Simulation summary

r²SCAN gives cubic Li4ScF7 [F-43m] a volume of the conventional unit cell (48 atoms) of 590.9 Å³. GFN1-xTB (tight binding) predicts that tetragonal SiGe3 [P-4m2] has a unit cell volume of 94.88 Å³ and a number of formula units Z of 1. r2SCAN+rVV10 predicts that monoclinic TiGeTe6 [C2/m] has a unit cell volume (32 atoms) of 953.3 Å³. r2SCAN+rVV10 gives monoclinic BiCuSnSe3 [P2_1/m] a conventional cell volume (12 atoms) of 302.3 Å³.